Simulation summary

Fe4Pt5 (I4/mmm) | HSE | density of states within about 0.2 eV of the Fermi level 0.222 states/eV per atom | spin polarisation near the Fermi level -22.42 % | largest spin moment on one atom 3.597 μB
CdAsP (C2), pressure: 1 GPa | r²SCAN | density of states within about 0.2 eV of the Fermi level 0.292 states/eV per atom
CaRhAl5 (P4/mmm) | HSE | density of states within about 0.2 eV of the Fermi level 0.251 states/eV per atom | shear modulus (Hill average) 66.57 GPa | Young's modulus (Hill average) 158.8 GPa | elastic constant C11 186.6 GPa | elastic constant C12 30.49 GPa | elastic constant C13 46.04 GPa
LaHfCu2 (P4/mmm), with the lattice vectors of LaHfRh2 | HSE | density of states within about 0.2 eV of the Fermi level 0.793 states/eV per atom | mean Fermi velocity 4.734 10⁵ m/s
Pd4Ag3Sn2 (C2/m) | HSE | density of states within about 0.2 eV of the Fermi level 0.259 states/eV per atom
Nb2WMo4 (R3m) | LDA (VWN) | density of states within about 0.2 eV of the Fermi level 0.486 states/eV per atom
BaZn2AsSb (100) (P4/nmm), 7.3 Å thin film | mBEEF | density of states within about 0.2 eV of the Fermi level 0.381 states/eV per atom
Ni3Pt4Cu (P4/mmm) | r2SCAN+rVV10 | density of states within about 0.2 eV of the Fermi level 0.855 states/eV per atom | spin polarisation near the Fermi level -57.60 % | largest spin moment on one atom 1.004 μB
RuCo4Si5 (P4/mmm), (110) surface, 8.0 Å film | r²SCAN | density of states within about 0.2 eV of the Fermi level 0.590 states/eV per atom
Co2Sn (P6_3/mmc), with the lattice vectors of Co2Ge | DFT-LDA | density of states within about 0.2 eV of the Fermi level 1.110 states/eV per atom | largest spin moment on one atom 0.000 μB
Pd8Al, (001) surface slab, approximately 8 Å thick, with In on the outermost Al sites | optPBE-vdW | density of states within about 0.2 eV of the Fermi level 1.186 states/eV per atom
TaCo2In (Fm-3m), (110) surface, 4.3 Å film | PBEsol+SOC | density of states within about 0.2 eV of the Fermi level 1.139 states/eV per atom | largest spin moment on one atom 0.073 μB | largest orbital moment on one atom, in size 0.006 μB